First-principles data

We ran MACE-MPA-0 (machine-learned potential) on SnGeCO [No. 156] and found that its volume of the conventional unit cell is 67.07 Å³, its number of formula units Z is 1 and its volume per atom is 16.77 Å³.
We ran PET-OMAD-S (machine-learned potential) on CaLaY2C8 [No. 74] and found that its cell volume (48 atoms) is 703.7 Å³.
We ran HSE06 on CeTh3O8 [R-3m] and found that its cell volume (hexagonal axes) is 509.0 Å³ and its number of atoms in the cell is 36.
When CsNaSe [No. 129] is calculated with TM, the volume of the unit cell is 196.8 Å³ and the number of formula units Z is 2.
We ran PBE+U on MgEu4Ni [F-43m] and found that its volume of the unit cell is 3220 Å³ and its number of atoms in the cell is 96.
We ran r2SCAN on Cu5S2Cl3 [No. 156] and found that its unit cell volume is 187.3 Å³ and its number of atoms in the cell is 10.
When Ti2PdPt [C2/m] is calculated with PET-OMAD-S (machine-learned potential), the cell volume is 240.8 Å³, the number of atoms in the cell is 16 and the volume per atom is 15.05 Å³.
We ran PBEsol on In3AlBi4 [No. 215] and found that its volume of the conventional unit cell is 291.1 Å³ and its number of atoms in the cell is 8.
When PdGeTe [No. 31] is calculated with HSE06, the cell volume V (6 atoms) is 129.0 Å³ and the volume per atom is 21.50 Å³.
When V2CrRh5 [No. 44] is calculated with r2SCAN+rVV10 (remark: doubtful), the cell volume V (Z = 4) is 427.1 Å³.
When Pb7SnSe8 [No. 225] is calculated with PBEsol, the cell volume V is 1798 Å³, the number of formula units Z is 4 and the volume per atom is 28.10 Å³.
We ran r2SCAN on CaIn2As [No. 123] and found that its unit-cell volume is 98.90 Å³, its number of formula units Z is 1 and its volume per atom is 24.73 Å³.
We ran r2SCAN on NaSmO2 [No. 166] and found that its unit cell volume (hexagonal axes, 12 atoms) is 176.9 Å³ and its volume per atom is 14.74 Å³.
When ZnSbO2Cl [No. 11] is calculated with r2SCAN+rVV10, the unit cell volume is 161.7 Å³ and the number of atoms in the cell is 10.
When MnSb2Se5 [No. 2] is calculated with r2SCAN+rVV10, the conventional cell volume is 1684 Å³, the number of atoms in the cell is 64 and the volume per atom is 26.31 Å³.
When LaScMn2Si2C [No. 8] is calculated with r2SCAN, the volume of the unit cell (14 atoms) is 235.2 Å³.
We ran HSE06 on thallium fluoride [No. 57] and found that its unit cell volume is 202.2 Å³ and its number of atoms in the cell is 8.
When rocksalt europium selenide is calculated with r2SCAN0, the volume of the unit cell is 240.2 Å³ and the number of atoms in the cell is 8.
When CdZn3S2Te2 [No. 160] is calculated with PBEsol, the unit cell volume (hexagonal axes) is 593.2 Å³ and the number of atoms in the cell is 24.
We ran r2SCAN on CsCu4SeS2 [No. 123] and found that its cell volume is 156.4 Å³ and its number of atoms in the cell is 8.
We ran r2SCAN on BaSn3 [No. 194] and found that its volume of the unit cell is 258.5 Å³ and its number of formula units Z is 2.
We ran PBEsol on ScAl4Sb3P2 [P1] and found that its volume of the unit cell is 261.5 Å³ and its number of formula units Z is 1.
When sillimanite (Al2SiO5) is calculated with r2SCAN, the conventional cell volume (32 atoms) is 332.2 Å³.
When In2Se [C2/m] is calculated with PBEsol, the unit cell volume (12 atoms) is 317.2 Å³ and the volume per atom is 26.44 Å³.